Calculated properties

r2SCAN run on Fe2RuZnC (P4/mmm) finished: d ln M/d ln V = 1.20, K = 189 GPa
PBEsol run on FeCo2 (P2_1/m, No. 11) finished: density of states within about 0.4 eV of the Fermi energy = 1.783 states/eV per atom, spin polarization ratio near the Fermi energy = 29.64 %, maximum spin magnetic moment on a single atom = 1.186 μB
HSE06 run on Mg2Sn (Pnma, No. 62) finished: calculated band gap Eg = 0.00 eV [lab value: Mg2Sn (Fm-3m): band gap 0.36 eV]
r2SCAN run on TbAgTe2 (P-42_1m, No. 113) (remark: signs depend on the cell's orientation) finished: d14 coefficient for second-harmonic generation = -2.87 pm/V
r2SCAN run on Ru4GaAl3 (Pmmm) finished: calculated band gap Eg = 0.00 eV
r2SCAN+rVV10 run on PuBr3-type AmBr3 finished: nearest-neighbour Am–Br distance = 2.88 Å
r2SCAN+rVV10 run on amorphous B69N31 at 2.935 g/cm³ (remark: a learned potential made the glass) finished: cell pressure = 5.0 GPa
r2SCAN+rVV10 run on Zn3In2Te6 (C2, No. 5) finished: E_f = -0.48 eV per atom
PET-OMAD-S (machine-learned potential) run on ordered W0.375Mo0.625 (Im-3m, No. 229) (remark: without LO-TO splitting) finished: highest-frequency Γ mode without LO–TO splitting = 256 1/cm
PBEsol run on K2BeGeTe4 (I-4), +1% biaxial strain in the (001) plane finished: E(ε) − E(0) = 0.907 meV per atom, ⟨σ∥⟩ (tension positive) = 0.442 GPa
r2SCAN run on Ba6ZnGa2 (Immm) finished: shortest Ga–Ga bond length = 2.49 Å, nearest-neighbour Ba–Ga distance = 3.42 Å, nearest-neighbour Ba–Zn distance = 3.63 Å
r2SCAN+rVV10 with HSE06 band edges run on rock-salt PbSe (Fm-3m), As on Se's site, in the growth that favours it most finished: formation energy in the 0 charge state with the Fermi level at the valence band maximum = 0.53 eV, formation energy in the -1 charge state with the Fermi level at the valence band maximum = 0.53 eV